We ran PBEsol+DMFT on the (100) surface of TiCo2Al (Imm2) (4.6 Å film) and found that its electronic specific heat coefficient Cel/T is 41.20 mJ/(mol K²).
We ran PBEsol+DMFT on a (110)-oriented surface of RuRh2Pd (P4/mmm, #123) (3.8 Å thick film) and found that its electronic specific heat coefficient Cel/T is 28.588 mJ/(mol K²).
We ran PBEsol+DMFT on V4Pd4AgAu3 (C2, #5) (-1% (001) biaxial strain) and found that its electronic specific heat coefficient Cel/T is 36.49 mJ/(mol K²).
When Lu3Co2Zn (P4/mmm, #123) is calculated with PBEsol+DMFT, the electronic specific heat coefficient Cel/T is 14.892 mJ/(mol K²).
We ran PBEsol+DMFT on ZrV3N4 (Pm-3m, #221) and found that its electronic specific heat coefficient Cel/T is 34.072 mJ/(mol K²).
We ran PBEsol+DMFT on NdRu2CP (Cmcm) and found that its electronic specific heat coefficient Cel/T is 4.080 mJ/(mol K²).
When Hf2TiC2 (R-3m, #166) is calculated with PBEsol+DMFT, the electronic specific heat coefficient Cel/T is 4.295 mJ/(mol K²).
We ran PBEsol+DMFT on V3WFe2 (P4/mmm, #123) (lattice parameters set to Ta3WFe2 values) and found that its electronic specific heat coefficient Cel/T is 42.108 mJ/(mol K²).
We ran PBEsol+DMFT on ZrCoSi (P4/nmm, #129) and found that its electronic specific heat coefficient Cel/T is 7.872 mJ/(mol K²).
When CoAsTe (Pmn21) is calculated with PBEsol+DMFT, the electronic specific heat coefficient Cel/T is 1.863 mJ/(mol K²).
We ran PBEsol+DMFT on FeRu6Zn (P4/mmm, #123) and found that its electronic specific heat coefficient Cel/T is 29.160 mJ/(mol K²).
We ran PBEsol+DMFT on TiVB6 (Cm, #8) and found that its electronic specific heat coefficient Cel/T is 4.928 mJ/(mol K²).